Calculated properties

- bromide of Millon's base (Hg2NBr) (space group #194): DFT-PBEsol volume of the conventional unit cell 426.2 Å³, number of formula units Z 4
- MgRhCuZn intermetallic (space group #216): DFT-r2SCAN volume of the conventional unit cell (Z = 4) 219.2 Å³
- In3Ga2AlAs6 (space group P3m1): DFT-PBEsol cell volume 305.9 Å³, number of formula units Z 1
- ordered Mg0.75Cd0.25F2 (space group #12): DFT-PBE unit cell volume 298.1 Å³, number of atoms in the cell 24